First-principles data

formula; symmetry; system; theory; remark; ΔH_f [eV/atom]
TiCoRhSi; F-43m; -; r²SCAN; -; -0.79
SnHgSe2; -; sheet; r2SCAN+rVV10; doubtful: it includes the strain energy of another functional's geometry; -0.12
corundum-type Co4Nb2O9; -; -; r2SCAN+U; -; -2.09
Al3As2Sb; Imm2; -; GGA-PBEsol; -; -0.31
Er3OS2F3; Cc; -; r²SCAN; -; -3.63
La2SbN; C2/c; -; r2SCAN+rVV10; -; -1.50
ZrSc7Sb4; I-42m; -; PET-OMat-S (machine-learned potential); -; -0.76
Na2ZnSiS2Se2; Fmm2; -; PET-OMAD-S (machine-learned potential); -; -0.80